DFT results

compound & space group & theory & remark & result \\
\hline
HfNbIr$_{4}$Zn$_{2}$ & P4/mmm & DFT-PBEsol & - & volume of the conventional unit cell (8 atoms) 119.6 Å³ \\
V$_{3}$CN$_{2}$ & Immm & PET-OMat-S (machine-learned potential) & - & cell volume (Z = 2) 106.6 Å³ \\
Heusler Ni$_{2}$CuSn & - & DFT-r2SCAN & - & conventional cell volume 207.0 Å³; number of formula units Z 4 \\
layered LiCrO$_{2}$ & - & PET-OMat-S (machine-learned potential) & not the ground state & unit cell volume (hexagonal axes, 12 atoms) 110.3 Å³ \\